{"formula": "hexagonal Co4PtNi(11-20) surface", "sg": "P6/mmm", "case": "8.0 Å thick film", "xc": "PBEsol+DMFT", "Sommerfeld coefficient γ [mJ/(mol K²)]": 215.16}
{"formula": "tetragonal Mn2FeNi", "sg": "I-4m2", "xc": "r²SCAN", "energy above the ground-state hull [meV/atom]": 88, "cohesive energy Ec [eV/atom]": 4.00, "Fermi-level density of states [per eV per atom]": 0.57, "bare Sommerfeld coefficient [mJ/(mol K²)]": 5.40, "D_calc [g/cm³]": 7.64}
{"formula": "rhombohedral TiSn2Se6", "sg": "R-3", "xc": "PBEsol+DMFT", "Sommerfeld coefficient γ [mJ/(mol K²)]": 8.154}
{"formula": "Sc3Pd", "sg": "Immm", "xc": "r²SCAN", "energy above the ground-state hull [meV/atom]": 57, "cohesive energy Ec [eV/atom]": 4.49, "Fermi-level density of states [per eV per atom]": 1.09, "bare Sommerfeld coefficient [mJ/(mol K²)]": 10.28, "D_calc [g/cm³]": 4.75}